Computed values

triclinic C3H12N12O2 (No. 2) by r2SCAN+SOC → spin splitting ΔE_VB 0.00 meV, valence-band spin-splitting strength α_v 0.00 eV Å, SOC-induced conduction-band spin splitting 0.00 meV, spin-splitting coefficient α_CB 0.00 eV Å
cubic ZnO (No. 216), strained +3.38% in shear between [110] and [001] by HSE06 → calculated smallest direct gap 2.350 eV, median photon energy hν for optical transitions 9.091 eV; vs experiment: unstrained ZnO (zinc blende, F-43m): band gap 3.27 eV